| compound | symmetry | method | colour CIELAB (L*) | colour CIELAB (a*) | colour CIELAB (b*) | colour CIELAB (C*) |
|---|---|---|---|---|---|---|
| tetragonal FeMg3Y4 | P4/mmm, No. 123 | r²SCAN | 75 | 1 | -3 | 4 |
| trigonal Hf3CPN | P-3m1, No. 164 | r²SCAN | 78 | 4 | 11 | 12 |
| ZrVP | Pnma | r²SCAN | 77 | 2 | 2 | 3 |
| orthorhombic W3Nb3Ta2 | Immm, No. 71 | r²SCAN | 79 | 1 | 2 | 2 |